formula & symmetry & case & theory & remark & result \\
\hline
PdSnSe4 & C2/m & - & HSE06 + spin-orbit coupling & - & intrinsic σ/τ at 300 K 0.0048 ×10¹⁸ per Ω m s; intrinsic σ/τ at 600 K 0.31 ×10¹⁸ per Ω m s; intrinsic σ/τ at 900 K 1.6 ×10¹⁸ per Ω m s \\
MnCrNbO$_6$ & P4$_2$nm, No. 102 & - & r²SCAN+U & - & E$_{form}$ -2.44 eV atom⁻¹ \\
AgNiCl$_4$ & P2/m, No. 10 & - & r²SCAN+U+rVV10 shifted to the HSE06 gap & - & calculated absorption onset relative to the band gap 0.24 eV; direct optical absorption onset E$_{onset}$ at 10 μm⁻¹ 1.18 eV; 589 nm absorption coefficient due to k-conserving transitions 6.2 per μm; η$_{max}$ of an ideal 0.5 μm thick solar cell (direct transitions only) 24.4 % \\
rhombohedral Bi2Se3 & R-3m & As on Se's site, site 6c at 0 0 0.21 & r²SCAN+rVV10 with HSE06 band edges & further charges may be stable & (+/-) defect level above the top of the valence band 0.04 eV; (+/-) defect level below the bottom of the conduction band 0.78 eV \\